Computed values

Calculations on Pr2WN4 (No. 227) with DFT-r2SCAN yield a volume of 16.0 Å³/atom.